{"compound": "Al₂Br₃FH₂", "space_group": "P3m1, No. 156", "method": "MVS", "calculated energy band gap [eV]": 2.13}
{"compound": "amorphous Zn80Mg11Ga9 oxide", "method": "r2SCAN+rVV10", "remark": "a learned potential made the glass", "harmonic cV at 100 K [kJ/(kg K)]": 0.240, "harmonic cV at 150 K [kJ/(kg K)]": 0.344, "harmonic cV at 200 K [kJ/(kg K)]": 0.423, "harmonic cV at 250 K [kJ/(kg K)]": 0.479, "harmonic cV at room temperature [kJ/(kg K)]": 0.520, "harmonic cV at 400 K [kJ/(kg K)]": 0.569}